First-principles data

1. Cs2CrI4 in I4/mmm: r2SCAN+U+rVV10 site-resolved magnetic moment (Cr) 3.84 Bohr magnetons
2. Pt4IrLa7 in #8: DFT (r2SCAN) electronic density of states N(EF) with SO coupling 0.67 per eV per atom, cohesion energy calculated with SO coupling 5.49 eV per atom